Simulation summary

formula	symmetry	theory	result
Li4CaN2 (lithium calcium nitride)	#141	r²SCAN	splitting between the top two valence bands at the VBM 0.21 eV; smallest vertical gap to the next band up among states near the conduction band edge 1.23 eV; smallest energy separation to the next band among states near the valence band maximum 0.09 eV; magnitude of the exchange splitting of the conduction band edge 0.00 eV; splitting between the spin-up and spin-down valence band maxima 0.00 eV; average effective mass of the heavier carrier 3.37 mₑ
CsMnAs (cesium manganese arsenide)	#129	r2SCAN+rVV10	splitting between the top two valence bands at the VBM 0.00 eV; smallest vertical gap to the next band up among states near the conduction band edge 0.00 eV; smallest energy separation to the next band among states near the valence band maximum 0.00 eV
alpha-hafnium nitride iodide	-	r²SCAN	splitting between the top two valence bands at the VBM 0.25 eV; smallest vertical gap to the next band up among states near the conduction band edge 1.53 eV; smallest energy separation to the next band among states near the valence band maximum 0.20 eV; magnitude of the exchange splitting of the conduction band edge 0.00 eV; splitting between the spin-up and spin-down valence band maxima 0.00 eV; r2SCAN hole effective mass averaged in the layer plane 0.32 mₑ
BaMnAsF	P4/nmm	r²SCAN	splitting between the top two valence bands at the VBM 0.00 eV; smallest vertical gap to the next band up among states near the conduction band edge 0.00 eV; smallest energy separation to the next band among states near the valence band maximum 0.00 eV
MgMoTe2Br2	#156	r²SCAN	splitting between the top two valence bands at the VBM 1.69 eV; smallest vertical gap to the next band up among states near the conduction band edge 1.02 eV; smallest energy separation to the next band among states near the valence band maximum 0.85 eV; r2SCAN hole effective mass averaged in the layer plane 0.71 mₑ